Simulation summary

hexagonal zinc metatitanate (0001) surface, on: cation by r2SCAN+U -> energy of adsorption of CO at a metal or metalloid ion site -0.44 eV, energy of adsorption of H₂O at a metal or metalloid ion site -0.82 eV, ΔΔE_ads(CO − H₂O) at a metal/metalloid ion site 0.39 eV